Simulation summary

| crystal | space group | functional | remark | result |
|---|---|---|---|---|
| stishovite (SiO2) | P42/mnm | non-SCC DFTB (tight binding) | - | unit cell volume (Z = 2) 44.88 Å³ |
| W<sub>2</sub>RuPt | Pmm2 | DFT (PBEsol) | - | unit cell volume 59.12 Å³; number of formula units Z 1 |
| Mg<sub>3</sub>Co<sub>5</sub>Ni<sub>4</sub>B<sub>6</sub> | P2 | DFT (r2SCAN) | - | unit cell volume (18 atoms) 177.1 Å³ |
| CoRh<sub>5</sub>Ga<sub>4</sub> | P4/mmm | DFT (r2SCAN) | - | unit cell volume (10 atoms) 134.1 Å³; volume per atom 13.41 Å³ |
| ScInPbI<sub>6</sub> | P312 | DFT (r2SCAN) | - | unit cell volume 398.6 Å³; number of formula units Z 1; volume per atom 44.28 Å³ |
| Na2Si2O5 | P21/c | DFT (r2SCAN) | - | unit cell volume 466.2 Å³; number of formula units Z 4 |
| CaMgO<sub>4</sub> | P2<sub>1</sub>/c | SevenNet-0 (machine-learned potential) | - | unit cell volume (Z = 2) 137.6 Å³ |
| Rb<sub>3</sub>AuO<sub>3</sub> | C2/m | DFT (PBE) | - | unit cell volume 620.8 Å³; number of formula units Z 4 |
| Pd2Sn3 | P63/mmc | r²SCAN+SOC | - | unit cell volume (Z = 2) 215.0 Å³ |
| TaCN<sub>3</sub> | P6<sub>3</sub>/m | r²SCAN+rVV10 | - | unit cell volume 318.6 Å³; number of atoms in the cell 30 |
| NiZrF<sub>6</sub> | Fm-3m | PW91 | - | unit cell volume (Z = 4) 521.0 Å³ |
| Al2B2N3As | Cm | DFT (r2SCAN) | - | unit cell volume 198.6 Å³; number of formula units Z 2 |
| MoReS<sub>2</sub>Se<sub>2</sub> | P3m1 | PBE+D3(BJ) | - | unit cell volume 220.1 Å³; number of formula units Z 2 |
| ScMnCo | Imma | PET-OMat-S (machine-learned potential) | not the ground state | unit cell volume 165.6 Å³; number of formula units Z 4; volume per atom 13.80 Å³ |
| VNbN<sub>2</sub> | P-6m2 | DFT (LDA) | - | unit cell volume (Z = 1) 37.03 Å³ |
| C<sub>16</sub>H<sub>22</sub>F<sub>4</sub>I<sub>2</sub>N<sub>2</sub> | P-1 | r²SCAN+rVV10 | - | unit cell volume 443.9 Å³; number of atoms in the cell 46 |
| TiAgZn | P-6m2 | r²SCAN-L | - | unit cell volume 48.35 Å³; number of atoms in the cell 3 |
| HfSn<sub>2</sub>GeO<sub>8</sub> | Immm | DFT (r2SCAN) | - | unit cell volume 277.0 Å³; number of atoms in the cell 24 |
| manganese difluoride (MnF<sub>2</sub>) | P-31m | r²SCAN+U+rVV10 | - | unit cell volume (Z = 3) 114.4 Å³ |
| barium orthovanadate (Ba<sub>3</sub>V<sub>2</sub>O<sub>8</sub>) | R-3m | r²SCAN+rVV10 | - | unit cell volume (hexagonal axes) 610.4 Å³; number of atoms in the cell 39 |
| ordered Sn<sub>0.25</sub>Ge<sub>0.75</sub> | P3m1 | DFT (PBEsol) | - | unit cell volume 102.5 Å³; number of atoms in the cell 4 |
| Sc<sub>4</sub>N<sub>3</sub> | R-3m | DFT (r2SCAN) | - | unit cell volume (hexagonal axes, Z = 3) 280.8 Å³; volume per atom 13.37 Å³ |
| La<sub>6</sub>Li<sub>6</sub>BiSb<sub>7</sub> | R3 | DFT (PBEsol) | - | unit cell volume (hexagonal axes, Z = 3) 1461 Å³ |
| LiBaP | P4/nmm | r²SCAN+rVV10 | - | unit cell volume 146.0 Å³; number of formula units Z 2 |
| LiTaWO6 | P-421m | DFT (PBE) | - | unit cell volume 209.7 Å³; number of formula units Z 2; volume per atom 11.65 Å³ |
| Sc<sub>3</sub>Ga<sub>5</sub>BAl<sub>3</sub>N<sub>12</sub> | P31m | DFT (PBEsol) | - | unit cell volume (24 atoms) 270.8 Å³ |
| r-BN | R3m | r²SCAN+rVV10 | - | unit cell volume (hexagonal axes, 6 atoms) 52.48 Å³; volume per atom 8.746 Å³ |
| Ba<sub>10</sub>Co<sub>7</sub>Ir<sub>3</sub>O<sub>30</sub> | Cm | r²SCAN+U | - | unit cell volume (Z = 2) 1353 Å³; volume per atom 13.53 Å³ |
| AuNiBi<sub>2</sub> | P-3m1 | r²SCAN+rVV10 | - | unit cell volume 88.33 Å³; number of atoms in the cell 4 |
| cubic perovskite strontium metasilicate | - | AM05 | - | unit cell volume 49.01 Å³; number of formula units Z 1 |
| BiSbV<sub>2</sub>O<sub>8</sub> | I-4 | hybrid DFT (HSE06) | - | unit cell volume (24 atoms) 296.0 Å³ |
| Mg<sub>2</sub>IrSi | P6<sub>3</sub>/mmc | DFT (r2SCAN) | - | unit cell volume 132.9 Å³; number of formula units Z 2 |